Within r²SCAN, Li4CuPu3S8 (R-3m) is found to have a calculated VBM–CBM gap of 0.00 eV.
Hole-type charge carriers in Cu2CdGeTe2Se2 (C2) was studied in HSE06 + spin-orbit coupling, where its maximum S²σ/τ at 300 K for abs(S) ≥ 100 μV/K equals 4.5 ×10¹⁰ W/(m K² s) and its maximum S²σ/τ at 600 K for abs(S) ≥ 100 μV/K equals 20 ×10¹⁰ W/(m K² s).
KCuPuS3 (Cmcm) was studied in r²SCAN, where its C44 equals 5.3 GPa, its C55 equals 23.9 GPa and its C66 equals 16.6 GPa.
Within GGA-PBEsol, ZrTa3C4 (I4/mmm) is found to have an E_f of -0.76 eV atom⁻¹.
Within GGA-PBEsol, Rb2ScSbS4 (P2/m) (remark: doubtful) is found to have a directionally averaged hole effective mass (harmonic mean) of 0.546 mₑ.
Cu3Ni3Sn2 (Fmmm) ((100) biaxial strain, ε = +1.5%) was studied in WC, where its calculated VBM–CBM gap equals 0.00 eV.
Within r²SCAN, Ca2SnGe2 (P4/mbm) is found to have a resistivity temperature coefficient α at 300 K of 0.35 % per K, a volume resistivity at 77 K of 7.5 uOhm cm, a resistivity of a 8 nm nanowire along the most favorable of the three axes at 300 K of 51 uOhm cm, a current-weighted average electron MFP ⟨ℓ⟩ at 300 K of 5.4 nm, a Drude relaxation time at 300 K of 7.2 fs and an electronic part of the thermal conductivity at 300 K derived from the electrical resistivity via the W–F law of 19 W m-1 K-1.
KYSiS4 (P21) was studied in r²SCAN, where its shear modulus equals 16.4 GPa, its Young's modulus (Y) equals 41.1 GPa, its Poisson ratio (ν) equals 0.25, its ρ equals 2.72 g/cm³, its incompressibility K equals 25.8 GPa and its universal anisotropy equals 1.3.